Simulation summary

When monoclinic Ca2S4Si (P21/m, No. 11) is calculated with r²SCAN, the average QTAIM charge of Ca is 1.56 e, the average QTAIM charge of Si is 2.72 e and the average QTAIM charge of S is -1.46 e.

When rhombohedral Na6P4S16Sr3 (R3m, No. 160) is calculated with r²SCAN, the average QTAIM charge of Na is 0.87 e, the average QTAIM charge of Sr is 1.56 e, the average QTAIM charge of P is 1.52 e and the average QTAIM charge of S is -1.00 e.

When tetragonal Ba2InMg4Si3 (P-4m2, No. 115) is calculated with r²SCAN, the average QTAIM charge of Ba is 1.18 e, the average QTAIM charge of Mg is 1.47 e, the average QTAIM charge of In is -1.19 e and the average QTAIM charge of Si is -2.35 e.

We ran r²SCAN on Ba2LaZrO6 (C2/m) and found that its average QTAIM charge of Ba is 1.58 e, its average QTAIM charge of La is 2.09 e, its average QTAIM charge of Zr is 2.63 e and its average QTAIM charge of O is -1.31 e.

When orthorhombic EuGe2Ni (Cmcm, No. 63) is calculated with r²SCAN, the average QTAIM charge of Eu is 1.36 e, the average QTAIM charge of Ni is -0.45 e and the average QTAIM charge of Ge is -0.45 e.

When tetragonal EuLa2Si2 (P4/mbm, No. 127) is calculated with r²SCAN, the average QTAIM charge of La is 1.17 e, the average QTAIM charge of Eu is 0.79 e and the average QTAIM charge of Si is -1.56 e.

We ran r²SCAN on LiAg3Ir2O6 (C2/m) and found that its average QTAIM charge of Li is 0.91 e, its average QTAIM charge of Ag is 0.51 e, its average QTAIM charge of Ir is 1.78 e and its average QTAIM charge of O is -1.00 e.

We ran r²SCAN on orthorhombic GeMnTa (Pnma, No. 62) and found that its average QTAIM charge of Ta is 1.05 e, its average QTAIM charge of Mn is 0.18 e and its average QTAIM charge of Ge is -1.22 e.

We ran r²SCAN on cubic Cu4HoIn (F-43m, No. 216) and found that its average QTAIM charge of Ho is 1.53 e, its average QTAIM charge of Cu is -0.36 e and its average QTAIM charge of In is -0.11 e.

We ran r2SCAN+rVV10 on RbHg2Br5 (P21/m) and found that its average QTAIM charge of Rb is 0.88 e, its average QTAIM charge of Hg is 0.69 e and its average QTAIM charge of Br is -0.45 e.

We ran r²SCAN on orthorhombic Hf3Ni2Si3 (Cmcm, No. 63) and found that its average QTAIM charge of Hf is 1.47 e, its average QTAIM charge of Ni is -0.83 e and its average QTAIM charge of Si is -0.91 e.

We ran r²SCAN on monoclinic F5In2Sc (C2/c, No. 15) and found that its average QTAIM charge of Sc is 2.25 e, its average QTAIM charge of In is 0.90 e and its average QTAIM charge of F is -0.81 e.

When triclinic Mg(BC4N4)2·6H2O (P-1, No. 2) is calculated with r2SCAN+rVV10, the average QTAIM charge of Mg is 1.78 e, the average QTAIM charge of B is 2.13 e, the average QTAIM charge of C is 0.60 e, the average QTAIM charge of O is -1.29 e, the average QTAIM charge of N is -1.34 e and the average QTAIM charge of H is 0.63 e.

We ran r²SCAN on monoclinic InNa3P2 (P21/c, No. 14) and found that its average QTAIM charge of Na is 0.82 e, its average QTAIM charge of In is 0.72 e and its average QTAIM charge of P is -1.59 e.

When cubic BaO3Pu (Pm-3m, No. 221) is calculated with r2SCAN+U, the average QTAIM charge of Ba is 1.60 e, the average QTAIM charge of Pu is 2.39 e and the average QTAIM charge of O is -1.33 e.

When cubic CoNiScZr (F-43m, No. 216) is calculated with r²SCAN, the average QTAIM charge of Sc is 1.50 e, the average QTAIM charge of Zr is 1.34 e, the average QTAIM charge of Co is -1.35 e and the average QTAIM charge of Ni is -1.49 e.

We ran r²SCAN on orthorhombic AuMn5Ti6 (Immm, No. 71) and found that its average QTAIM charge of Ti is 1.09 e, its average QTAIM charge of Mn is -0.91 e and its average QTAIM charge of Au is -1.95 e.

When Ca2Pt4InSi3 (P-4m2) is calculated with r²SCAN, the average QTAIM charge of Ca is 1.45 e, the average QTAIM charge of Pt is -1.48 e, the average QTAIM charge of In is 0.64 e and the average QTAIM charge of Si is 0.80 e.

When BeGeAs2 (I-42d) is calculated with r²SCAN, the average QTAIM charge of Be is 1.57 e, the average QTAIM charge of Ge is 0.51 e and the average QTAIM charge of As is -1.04 e.

We ran r²SCAN on tetragonal Al2SSi (I-42d, No. 122) and found that its average QTAIM charge of Al is 2.02 e, its average QTAIM charge of Si is -2.35 e and its average QTAIM charge of S is -1.70 e.

We ran r²SCAN on monoclinic BiO5Y2 (P21/c, No. 14) and found that its average QTAIM charge of Y is 2.25 e, its average QTAIM charge of Bi is 2.11 e and its average QTAIM charge of O is -1.32 e.

We ran r2SCAN+rVV10 on monoclinic Bi4S7Sn (P21/m, No. 11) and found that its average QTAIM charge of Bi is 1.32 e, its average QTAIM charge of Sn is 1.12 e and its average QTAIM charge of S is -0.92 e.

We ran r²SCAN on tetragonal SbZr2 (I4/mmm, No. 139) and found that its average QTAIM charge of Zr is 0.92 e and its average QTAIM charge of Sb is -1.84 e.

We ran r²SCAN on tetragonal B4Co4Sr (P42/n, No. 86) and found that its average QTAIM charge of Sr is 1.34 e, its average QTAIM charge of Co is 0.05 e and its average QTAIM charge of B is -0.38 e.